DFT results

cubic La2LuMg intermetallic (Fm-3m) by DFT-r2SCAN => volume of the unit cell 514.2 Å³, number of atoms in the cell 16
Pb2CrO5 (C2/m) by DFT-r2SCAN => unit-cell volume 519.7 Å³, number of atoms in the cell 32
trigonal Si3P4 (P31c) by PET-MAD-S 1.6 (machine-learned potential) => conventional cell volume 578.3 Å³, number of atoms in the cell 28
hexagonal tungsten iridium carbide W3IrC2 (P-6m2) by DFT-r2SCAN => unit cell volume (Z = 1) 71.94 Å³